Computed values

HSE06 run on TlLaSe2 [R-3m] finished: calculated bandgap energy = 2.08 eV